Simulation summary

Calculations on Cs3RbPb2Sn2 [C2] with r2SCAN+rVV10 yield a formation energy from the elements of -0.4 eV/atom. With DFT (r2SCAN), we obtain for La8AuZn2 [C2/m] a formation energy from the elements of -0.3 eV/atom.